At the r2SCAN level, Ta<sub>2</sub>Zn<sub>2</sub>O<sub>7</sub> (C2/m, #12) shows an atomization energy per atom with SOC of 5.92 eV/atom. At the r²SCAN+rVV10 level, U<sub>2</sub>LiNa<sub>3</sub>Se<sub>6</sub> (C2/m, #12) shows a saturation magnetization of 0.16 T and a spin polarisation P(E<sub>F</sub>) of 100 %. According to r2SCAN, GaTi<sub>2</sub>N (R3m, #160) has an average QTAIM atomic volume of Ti of 10.0 Å³, an average QTAIM atomic volume of Ga of 20.4 Å³ and an average QTAIM atomic volume of N of 11.2 Å³. According to r²SCAN+SOC, Ba2WS5 (I4mm) (remark: The undoped crystal's own electrons and holes change the coefficient by 10 μV/K or more up to 10¹⁸ per cm³ at 600 K and up to 10¹⁹ at 900 K, and the second set's often at heavier doping and lower temperature too. Those values hang on the gap, and on giving electrons and holes the same relaxation time. r2SCAN usually makes a gap too narrow. HSE06 gives these bands a gap of 1.20 eV) has an intrinsic σ/τ along the a axis at 600 K of 0.0097 ×10¹⁸ per Ω m s, an intrinsic σ/τ along the a axis at 900 K of 0.15 ×10¹⁸ per Ω m s, a conductivity-to-relaxation-time ratio (undoped, c direction, 600 K) of 0.0020 ×10¹⁸ per Ω m s and a conductivity-to-relaxation-time ratio (undoped, c direction, 900 K) of 0.030 ×10¹⁸ per Ω m s. At the HSE06 level, Fr<sub>3</sub>IBr<sub>2</sub> (P-3m1, #164) shows a calculated minimum direct band gap of 4.56 eV, a calculated band gap in the presence of spin-orbit coupling of 4.22 eV and a calculated minimum direct band gap with spin-orbit coupling of 4.22 eV. At the r2SCAN level, Nb4MoIr5 (P4/mmm) shows a Nb 4d partial density of states at the Fermi level per eV per Nb atom of 0.93, a Mo 4d partial density of states at the Fermi level per eV per Mo atom of 0.88 and an Ir 5d partial density of states at the Fermi level per eV per Ir atom of 0.42. According to r2SCAN, Fe<sub>5</sub>B<sub>2</sub> (Cmmm, #65) has a G of 123 GPa, a Young's modulus of 309 GPa, a Poisson's ratio ν of 0.25, a crystal density of 7.34 g cm⁻³, a hydrostatic bulk modulus of 207 GPa and a universal anisotropy index A^U of 0.17. According to r2SCAN, In<sub>3</sub>ZnY<sub>2</sub> (Pmm2, #25) has an elastic stiffness constant C<sub>44</sub> of 47.7 GPa, an elastic stiffness constant C<sub>55</sub> of 52.9 GPa and an elastic stiffness constant C<sub>66</sub> of 55.8 GPa. According to r2SCAN, Al<sub>4</sub>NiBa (Cmcm, #63) (remark: metallic, and in good metals electrons carry most of the heat) has a bulk-to-shear modulus ratio of 1.24, a longitudinal sound velocity of 5.45 km s⁻¹, a sound velocity v<sub>T</sub> (shear mode) of 3.40 km s⁻¹, an average sound velocity of 3.75 km s⁻¹, a Debye temperature θ<sub>D</sub> of 410 K and a minimum lattice thermal conductivity κ<sub>min</sub> of 0.92 W/mK. According to HSE06, TcAcO<sub>4</sub>Br (C2/m, #12) has a maximum absolute local magnetic moment on Tc (atomic-sphere integration) of 0.42 Bohr magnetons. According to r2SCAN, trigonal LN has an ordinary refractive index of 2.233 and a refractive index for polarisation parallel to the c-axis of 2.175. Experimentally, LiNbO3 (R3c) has a refractive index of 2.297 (single crystal, at 600 nm, in the basal plane) and a refractive index of 2.21 (at 600 nm, along c, 298 K). At the r²SCAN+U level, Cu(HSeO3)2 (P21/c) shows a d<sub>NN</sub>(H–O) of 1.00 Å, a d<sub>NN</sub>(Se–O) of 1.68 Å and a d<sub>NN</sub>(Cu–O) of 1.95 Å.